DFT results

Cu3Au(111) on Ta2O5(111) (B-type pentoxide structure) by r2SCAN+rVV10 -> interfacial spacing d 1.89 Å